{"compound": "C2H2K2N8O5", "space_group": "No. 52", "method": "r2SCAN+rVV10", "nearest-neighbour O–H distance [Å]": 0.98, "nearest-neighbour O–N distance [Å]": 1.25, "shortest N–N bond length [Å]": 1.28, "nearest-neighbour C–N distance [Å]": 1.34, "nearest-neighbour K–O distance [Å]": 2.70}
{"compound": "Sr2Pt2Ag", "space_group": "No. 71", "method": "DFT-r2SCAN", "shortest Pt–Pt bond length [Å]": 2.69, "nearest-neighbour Pt–Ag distance [Å]": 2.78, "nearest-neighbour Sr–Pt distance [Å]": 3.12}
{"compound": "Y12Co5Bi", "space_group": "Immm", "method": "DFT-r2SCAN", "shortest Co–Co bond length [Å]": 2.16, "nearest-neighbour Y–Co distance [Å]": 2.73, "nearest-neighbour Y–Bi distance [Å]": 3.46}
{"compound": "FrRb2F3", "space_group": "No. 71", "method": "DFT-r2SCAN", "nearest-neighbour Rb–F distance [Å]": 2.78, "nearest-neighbour Fr–F distance [Å]": 2.93}
{"compound": "Th(BH4)3", "space_group": "Fm-3c", "method": "DFT-r2SCAN", "nearest-neighbour B–H distance [Å]": 1.23, "nearest-neighbour Th–H distance [Å]": 2.41}
{"compound": "SrMn3Cr4O12", "space_group": "No. 204", "method": "r2SCAN+U", "nearest-neighbour Mn–O distance [Å]": 1.92, "nearest-neighbour Cr–O distance [Å]": 1.97, "nearest-neighbour Sr–O distance [Å]": 2.65}
{"compound": "Rh4PdB2", "space_group": "No. 46", "method": "DFT-r2SCAN", "nearest-neighbour Rh–B distance [Å]": 2.06, "nearest-neighbour Pd–B distance [Å]": 2.21}
{"compound": "SrRhCuIn", "space_group": "No. 160", "method": "DFT-r2SCAN", "nearest-neighbour Rh–In distance [Å]": 2.63, "nearest-neighbour Cu–In distance [Å]": 2.66, "nearest-neighbour Sr–Cu distance [Å]": 2.96}
{"compound": "ScMgZnSn", "space_group": "No. 47", "method": "DFT-r2SCAN", "nearest-neighbour Mg–Zn distance [Å]": 2.99, "nearest-neighbour Sc–Sn distance [Å]": 2.99}
{"compound": "CeIr4B4", "space_group": "No. 86", "method": "DFT-r2SCAN", "shortest B–B bond length [Å]": 1.86, "nearest-neighbour Ir–B distance [Å]": 2.09, "nearest-neighbour Ce–B distance [Å]": 2.91}
{"compound": "NaBa3Os2O9", "space_group": "No. 194", "method": "DFT-r2SCAN", "nearest-neighbour Os–O distance [Å]": 1.87, "nearest-neighbour Na–O distance [Å]": 2.25, "nearest-neighbour Ba–O distance [Å]": 2.92}
{"compound": "PaU3S4", "space_group": "No. 166", "method": "DFT-r2SCAN", "nearest-neighbour Pa–S distance [Å]": 2.78, "nearest-neighbour U–S distance [Å]": 2.78}
{"compound": "KTlS3", "space_group": "Cmc21", "method": "r2SCAN+rVV10", "shortest S–S bond length [Å]": 2.09, "nearest-neighbour K–S distance [Å]": 3.11, "nearest-neighbour Tl–S distance [Å]": 3.13}
{"compound": "SbAs3Te6", "space_group": "No. 11", "method": "r2SCAN+rVV10", "nearest-neighbour As–Te distance [Å]": 2.62, "nearest-neighbour Sb–Te distance [Å]": 2.89}
{"compound": "Ca2RhSbO6", "space_group": "P21/c", "method": "DFT-r2SCAN", "nearest-neighbour Sb–O distance [Å]": 1.98, "nearest-neighbour Rh–O distance [Å]": 2.06, "nearest-neighbour Ca–O distance [Å]": 2.30}
{"compound": "Y5Pd4In", "space_group": "No. 123", "method": "DFT-r2SCAN", "nearest-neighbour Y–Pd distance [Å]": 3.01, "nearest-neighbour Y–In distance [Å]": 3.27}
{"compound": "Ni4Pd5", "space_group": "Immm", "method": "DFT-r2SCAN", "nearest-neighbour Ni–Pd distance [Å]": 2.55}
{"compound": "MoO3", "space_group": "P63/m", "method": "DFT-r2SCAN", "nearest-neighbour Mo–O distance [Å]": 1.67}
{"compound": "K3Be2F8", "space_group": "No. 166", "method": "DFT-r2SCAN", "nearest-neighbour Be–F distance [Å]": 1.54, "nearest-neighbour K–F distance [Å]": 2.65}
{"compound": "KTaVO5", "space_group": "No. 15", "method": "r2SCAN+U", "nearest-neighbour V–O distance [Å]": 1.79, "nearest-neighbour Ta–O distance [Å]": 1.95, "nearest-neighbour K–O distance [Å]": 2.56}
{"compound": "Ti3Pt4Sb4", "space_group": "No. 121", "method": "DFT-r2SCAN", "nearest-neighbour Ti–Pt distance [Å]": 2.59, "nearest-neighbour Pt–Sb distance [Å]": 2.64}
{"compound": "Sc2ZrP3", "space_group": "No. 62", "method": "DFT-r2SCAN", "nearest-neighbour Sc–P distance [Å]": 2.64, "nearest-neighbour Zr–P distance [Å]": 2.64}
{"compound": "CeCuS2", "space_group": "No. 14", "method": "DFT-r2SCAN", "nearest-neighbour Cu–S distance [Å]": 2.32, "nearest-neighbour Ce–S distance [Å]": 2.84}
{"compound": "InSn2Se4", "space_group": "No. 122", "method": "r2SCAN+rVV10", "nearest-neighbour In–Se distance [Å]": 2.65, "nearest-neighbour Sn–Se distance [Å]": 2.79}
{"compound": "Rh2Pt6Sn", "space_group": "No. 136", "method": "DFT-r2SCAN", "nearest-neighbour Rh–Sn distance [Å]": 2.76, "shortest Pt–Pt bond length [Å]": 2.77}
{"compound": "MgAg6Sn", "space_group": "No. 123", "method": "DFT-r2SCAN", "shortest Ag–Ag bond length [Å]": 2.87, "nearest-neighbour Ag–Sn distance [Å]": 2.93, "nearest-neighbour Mg–Ag distance [Å]": 2.93}
{"compound": "CsTlY2S4", "space_group": "No. 187", "method": "r2SCAN+rVV10", "nearest-neighbour Y–S distance [Å]": 2.75, "nearest-neighbour Tl–S distance [Å]": 3.22, "nearest-neighbour Cs–S distance [Å]": 3.44}
{"compound": "HfZr2Al", "space_group": "No. 123", "method": "DFT-r2SCAN", "nearest-neighbour Hf–Zr distance [Å]": 3.08, "nearest-neighbour Zr–Al distance [Å]": 3.08}
{"compound": "C4H2N5NaO", "space_group": "P21/c", "method": "r2SCAN+rVV10", "nearest-neighbour O–H distance [Å]": 0.98, "nearest-neighbour C–N distance [Å]": 1.16, "shortest N–N bond length [Å]": 1.32, "nearest-neighbour Na–O distance [Å]": 2.31}
{"compound": "SrMg9Pd2", "space_group": "No. 141", "method": "DFT-r2SCAN", "nearest-neighbour Mg–Pd distance [Å]": 2.81, "shortest Mg–Mg bond length [Å]": 2.91, "nearest-neighbour Sr–Mg distance [Å]": 3.70}
{"compound": "KSn(CO3)(PO4)", "space_group": "No. 4", "method": "DFT-r2SCAN", "nearest-neighbour C–O distance [Å]": 1.23, "nearest-neighbour P–O distance [Å]": 1.53, "nearest-neighbour Sn–O distance [Å]": 2.01, "nearest-neighbour K–O distance [Å]": 2.76}
{"compound": "NaLiUBr6", "space_group": "P-31c", "method": "r2SCAN+U", "nearest-neighbour Li–Br distance [Å]": 2.77, "nearest-neighbour U–Br distance [Å]": 2.79, "nearest-neighbour Na–Br distance [Å]": 3.00}